compound, symmetry, functional, remark, result
CsO4Br, #141, DFT-HSE06, -, cell volume V (Z = 4) 510.1 Å³
antiperovskite Mn3ZnN, #221, DFT-HSE06, -, cell volume V (5 atoms) 66.64 Å³
Ag3InCl8, C2/m, r²SCAN+rVV10, -, cell volume V (Z = 2) 577.2 Å³
BeCm2TiO6, R3, DFT-r2SCAN, -, "cell volume V (hexagonal axes, 30 atoms) 373.2 Å³"
InGa6PN3Sb3, #8, DFT-PBEsol, -, cell volume V 525.2 Å³; number of formula units Z 2
Fe2Co2Al7, #12, BEEF-vdW, doubtful, cell volume V 293.5 Å³; number of formula units Z 2; volume per atom 13.34 Å³
C12H30N8O6Pt, #2, r²SCAN+rVV10, -, cell volume V 465.7 Å³; number of formula units Z 1; volume per atom 8.170 Å³
TiRhPt2, #123, DFT-r2SCAN, -, cell volume V 58.48 Å³; number of formula units Z 1
Cs4Pb4I3Cl9, #6, PET-OMat-S (machine-learned potential), -, cell volume V 784.1 Å³; number of formula units Z 1
WHf2SiO8, #6, vdW-DF-C09, -, cell volume V (Z = 1) 132.5 Å³
Cd3Mg3SSe5, #8, DFT-PBEsol, -, cell volume V 635.6 Å³; number of atoms in the cell 24
InNaO, #111, SevenNet-l3i5 (machine-learned potential), -, cell volume V (12 atoms) 274.8 Å³; volume per atom 22.90 Å³
Ta3CoAl2C, #227, DFT-r2SCAN, -, cell volume V 1536 Å³; number of formula units Z 16
Pd4Al, #198, PET-MAD-S 1.6 (machine-learned potential), -, cell volume V (Z = 4) 295.0 Å³
MgCd2S2Se, #44, MACE-MPA-0 (machine-learned potential), -, cell volume V (12 atoms) 318.6 Å³; volume per atom 26.55 Å³
LiMgVO4, #63, DFT-HSE06, -, cell volume V (28 atoms) 299.6 Å³
AuPt, #123, EAM (force field), doubtful: it relaxed to a cell whose proportions differ from the given one's by over 8%, cell volume V 34.10 Å³; number of formula units Z 1; volume per atom 17.05 Å³
NaCuFeF6, C2/c, DFT-PBE, -, cell volume V 452.9 Å³; number of formula units Z 4
HgZn5S6, #156, DFT-PBEsol, -, cell volume V 241.1 Å³; number of atoms in the cell 12
LaPtGaSi, #63, rev-vdW-DF2, -, cell volume V (Z = 4) 331.3 Å³
PdGeSi, #129, DFT-PBEsol, -, cell volume V 99.73 Å³; number of atoms in the cell 6
Ga10AlInSb8As4, #1, PET-OMat-S (machine-learned potential), -, cell volume V 680.1 Å³; number of formula units Z 1
Zr5Si4, #166, DFT-r2SCAN, -, cell volume V (hexagonal axes) 547.8 Å³; number of formula units Z 3
ScCoTeSe, P3m1, PET-OMat-S (machine-learned potential), -, cell volume V 84.11 Å³; number of formula units Z 1
Hg3ZnSe3Te, #6, Stillinger-Weber (force field), -, cell volume V 225.1 Å³; number of formula units Z 1; volume per atom 28.14 Å³
NiCu2Au, #123, DFT-r2SCAN, -, cell volume V (Z = 1) 50.76 Å³
Sr2LaBiO6, #12, DFT-r2SCAN, -, cell volume V (20 atoms) 321.2 Å³; volume per atom 16.06 Å³
CsZn4P3, P4/mmm, LAK, -, cell volume V (8 atoms) 178.2 Å³
MnFeSn, #62, SevenNet-l3i5 (machine-learned potential), -, cell volume V (Z = 4) 183.6 Å³
PdIn2Si2, #164, PET-OMAD-S (machine-learned potential), -, cell volume V 100.4 Å³; number of formula units Z 1
BaCd3Sn4P8, #81, DFT-r2SCAN, -, cell volume V (16 atoms) 439.4 Å³; volume per atom 27.46 Å³
BaSrHfTiO6, F-43m, HSEsol, -, cell volume V 515.2 Å³; number of formula units Z 4; volume per atom 12.88 Å³